Computed values

crystal  symmetry  theory  energy above hull [meV/atom]  cohesive energy [eV/atom]  states at Fermi level [per eV per atom]  unenhanced Sommerfeld coefficient [mJ/(mol K²)]  density [g/cm³]
Ga2In3Zn9  No. 71  DFT-r2SCAN  98  1.77  0.32  10.5  7.17
GeNi8Rh2  No. 12  DFT-r2SCAN  74  4.78  1.03  26.6  9.89